Calculated properties

According to r²SCAN+U, jarosite-type KFe3(SeO4)2(OH)6 has a mean Bader basin volume (K) of 17.7 Å³, a mean Bader basin volume (Fe) of 7.6 Å³, a mean Bader basin volume (H) of 1.9 Å³, a mean Bader basin volume (Se) of 8.3 Å³ and a mean Bader basin volume (O) of 15.0 Å³.